compound; space group; method; remark; result
RbTlS2O8; R32; r²SCAN; signs depend on the cell's orientation; d11 (SHG) -2.67 pm/V
Ga2ZnSe2S2; C2; r²SCAN; signs depend on the cell's orientation; "d16 (SHG) 24.5 pm/V; d23 (SHG) -24.0 pm/V; d22 (SHG) 1.82 pm/V; d14 (SHG) 1.11 pm/V"
SnZrO4; I-4m2; r²SCAN; signs depend on the cell's orientation; d31 (SHG) -1.45 pm/V
Ga2ZnTe3S; P1; r²SCAN; signs depend on the cell's orientation; "d31 (SHG) 6.91 pm/V; d12 (SHG) -6.37 pm/V; d23 (SHG) -6.06 pm/V; d33 (SHG) 0.97 pm/V"
Rb3VO(CO3)(O2)2; Cm; r²SCAN; signs depend on the cell's orientation; "d31 (SHG) 1.92 pm/V; d11 (SHG) 1.90 pm/V; d13 (SHG) 1.63 pm/V; d12 (SHG) -1.08 pm/V; d32 (SHG) 0.81 pm/V; d33 (SHG) 0.34 pm/V"
CdZn7Se8; F-43m; r²SCAN; signs depend on the cell's orientation; d14 (SHG) -24.4 pm/V
lanthanum hafnate; Cmc2_1; r²SCAN; signs depend on the cell's orientation; "d33 (SHG) 0.94 pm/V; d32 (SHG) -0.44 pm/V; d31 (SHG) -0.32 pm/V"
BaZnBO3F; P-6; r²SCAN; signs depend on the cell's orientation; "d11 (SHG) 1.83 pm/V; d22 (SHG) 0.82 pm/V"
BeZn2O3; Imm2; r²SCAN; signs depend on the cell's orientation; "d31 (SHG) 5.24 pm/V; d33 (SHG) 2.91 pm/V; d32 (SHG) -1.92 pm/V"
C11H10Cl2N4OZn; Fdd2; r²SCAN; signs depend on the cell's orientation; "d31 (SHG) -2.11 pm/V; d33 (SHG) -1.58 pm/V; d32 (SHG) -0.79 pm/V"
BeAg2SiS4; I-4; r²SCAN; signs depend on the cell's orientation; "d14 (SHG) 8.68 pm/V; d31 (SHG) 3.26 pm/V"
Hf3SiO8; I-42m; r²SCAN; signs depend on the cell's orientation; d14 (SHG) 2.55 pm/V
Sn3In4O12; P1; r²SCAN; signs depend on the cell's orientation; "d23 (SHG) -0.14 pm/V; d32 (SHG) -0.13 pm/V; d11 (SHG) -0.08 pm/V; d13 (SHG) -0.06 pm/V"
ZnCd2Te2Se; Cmc2_1; r²SCAN; signs depend on the cell's orientation; "d33 (SHG) -47.3 pm/V; d31 (SHG) 20.8 pm/V; d32 (SHG) 19.8 pm/V"
SrLaAsS; R3m; r²SCAN; signs depend on the cell's orientation; "d22 (SHG) 21.0 pm/V; d33 (SHG) 19.3 pm/V; d31 (SHG) -7.27 pm/V"
Be2Si2AsP3; C2; r²SCAN; signs depend on the cell's orientation; "d16 (SHG) -17.0 pm/V; d14 (SHG) 14.8 pm/V; d23 (SHG) 14.7 pm/V; d22 (SHG) -0.79 pm/V"
Mg3CaSi4O12; C2; r²SCAN; signs depend on the cell's orientation; "d16 (SHG) -0.22 pm/V; d23 (SHG) 0.20 pm/V; d14 (SHG) 0.19 pm/V; d22 (SHG) -0.13 pm/V"
Mo3WSe8; P-6m2; r²SCAN; signs depend on the cell's orientation; d22 (SHG) -6.00 pm/V
MgCaBaP2; Cmc2_1; r²SCAN; signs depend on the cell's orientation; "d33 (SHG) -34.5 pm/V; d31 (SHG) -4.09 pm/V; d32 (SHG) 0.80 pm/V"
BaIn(BF4)F2; P1; r²SCAN; signs depend on the cell's orientation; "d33 (SHG) 3.99 pm/V; d13 (SHG) -0.78 pm/V; d23 (SHG) 0.44 pm/V; d32 (SHG) -0.35 pm/V; d16 (SHG) 0.15 pm/V; d11 (SHG) -0.14 pm/V"